C11H15N5OS2 (#2) by hybrid DFT (HSE06) → calculated minimum direct band gap 4.52 eV, bandgap calculated with spin–orbit coupling (SOC) 4.52 eV
Mo2TiVSe8 (Pmm2) by HSE12s → largest on-site spin moment 1.647 μ_B
Bi2O5Ti (#36), temperature: 300 by hybrid DFT (HSE06) → κL,c (300 K, BTE, HSE06) 1.89 W/(m K)
Ag2CeCl8Cu (#2) by r2SCAN+rVV10 → magnetization M 0.0 μB/atom